Computed values

| Compound | Symmetry | System | Theory | Remark | Result |
|---|---|---|---|---|---|
| tetragonal AuInS2 | P42/m, tetragonal | - | DFT-PBEsol | doubtful: it relaxed to a cell whose proportions differ from the given one's by over 8% | directionally averaged hole effective mass (harmonic mean) 0.942 m_e; modulus of rigidity (Hill average) 4.90 GPa; Young's modulus E in the Hill approximation 12.37 GPa; c11 9.82 GPa; c12 2.30 GPa |
| tetragonal AgIn4AlSe8 | P-42m, tetragonal | - | MS2 | - | directionally averaged hole effective mass (harmonic mean) 1.073 m_e |
| MgCdSn2O6 | R3 | - | MS1 | - | directionally averaged hole effective mass (harmonic mean) 2.194 m_e |
| rhombohedral In2Al3AsP4 | R3m, rhombohedral | (0001) biaxial strain, ε = +1.6% | DFT-r2SCAN | - | directionally averaged hole effective mass (harmonic mean) 0.292 m_e; E(ε) − E(0) 5.967 meV/atom; mean in-plane normal stress in the tension-positive convention 2.540 GPa |
| rhombohedral NaLi2Rh3S6 | R-3, rhombohedral | uniaxially strained by +1.6% along [0001] | GLLB-SC | - | directionally averaged hole effective mass (harmonic mean) 1.490 m_e |
| LiBa2AgBr6 | R3 | - | DFT-PBEsol | doubtful | directionally averaged hole effective mass (harmonic mean) 1.340 m_e |
| BeHgZn2S4 | R3m | - | r2SCAN+D3(BJ)+SOC | - | directionally averaged hole effective mass (harmonic mean) 0.552 m_e |
| monoclinic calcium pyroniobate | C2/m, monoclinic | (001) biaxial strain, ε = +1% | DFT-PBEsol | doubtful | directionally averaged hole effective mass (harmonic mean) 1.798 m_e |
| monoclinic SbScS2Te | Cm, monoclinic | - | rVV10 | - | directionally averaged hole effective mass (harmonic mean) 0.385 m_e; highest zone-center phonon frequency of the computed cell 298.9 cm⁻¹ |
| trigonal InSiS3 | P-31m, trigonal | - | DFT (LDA) | - | directionally averaged hole effective mass (harmonic mean) 1.283 m_e |
| monoclinic Hf2PtS2Se4 | Cm, monoclinic | - | rev-vdW-DF2 | - | directionally averaged hole effective mass (harmonic mean) 0.403 m_e |
| dimorphite (tetraarsenic trisulfide) | - | 1 GPa | r2SCAN+D3(BJ) | - | directionally averaged hole effective mass (harmonic mean) 0.834 m_e |
| CdTiN2 | P3m1 | - | r2SCAN+rVV10 | - | directionally averaged hole effective mass (harmonic mean) 0.404 m_e |
| monoclinic SnGa4S7 | Pc, monoclinic | (001) biaxial strain, ε = +2% | DFT-PBEsol | - | directionally averaged hole effective mass (harmonic mean) 1.489 m_e; E(ε) − E(0) 4.067 meV/atom; mean in-plane normal stress in the tension-positive convention 1.452 GPa |
| Pb2Zn2SSe3 | P3m1 | - | DFT-PBEsol | - | directionally averaged hole effective mass (harmonic mean) 0.450 m_e |
| AgH2OCl | Pmma | -2% biaxial strain in the (001) plane | DFT-r2SCAN | doubtful | directionally averaged hole effective mass (harmonic mean) 1.150 m_e |
| orthorhombic Ba3HfTi2O9 | Amm2, orthorhombic | (010) biaxial strain, ε = -2.25% | DFT-r2SCAN | - | directionally averaged hole effective mass (harmonic mean) 1.276 m_e; mean in-plane normal stress in the tension-positive convention -8.364 GPa |
| monoclinic BaSiSb2O8 | C2/m, monoclinic | - | mBJ | doubtful | directionally averaged hole effective mass (harmonic mean) 3.089 m_e |
| trigonal NaLiZnO2 | P3m1, trigonal | - | vdW-DF | doubtful | directionally averaged hole effective mass (harmonic mean) 1.229 m_e |
| monoclinic Be2Zn2TeS3 | Cm, monoclinic | - | DFT-PBEsol | - | directionally averaged hole effective mass (harmonic mean) 0.352 m_e; modulus of rigidity (Hill average) 41.49 GPa; Young's modulus E in the Hill approximation 105.3 GPa; highest zone-center phonon frequency of the computed cell 561.0 cm⁻¹; mixing energy relative to BeZnS2 and BeZnTe2 in the Cm structure 46.49 meV/atom; Poisson's ratio from the Hill-averaged bulk and shear moduli 0.269 |
| Sr3TaN3 | Cmcm | - | DFT-r2SCAN | doubtful | directionally averaged hole effective mass (harmonic mean) 1.373 m_e |
| Ca2Mg4Se3S3 | P2/c | 2 + 2 superlattice | TASK | - | directionally averaged hole effective mass (harmonic mean) 0.593 m_e |
| trigonal NaGeBiTe3 | P3m1, trigonal | uniaxially strained by +2% along [0001] | rMGGAC | - | directionally averaged hole effective mass (harmonic mean) 0.561 m_e |
| orthorhombic BeZnCd2SeTe3 | Amm2, orthorhombic | - | PBEsol+U | - | directionally averaged hole effective mass (harmonic mean) 0.207 m_e; modulus of rigidity (Hill average) 21.01 GPa; Young's modulus E in the Hill approximation 55.36 GPa; highest zone-center phonon frequency of the computed cell 453.9 cm⁻¹; Poisson's ratio from the Hill-averaged bulk and shear moduli 0.317; speed of sound (longitudinal, polycrystalline) 3.707 km s⁻¹ |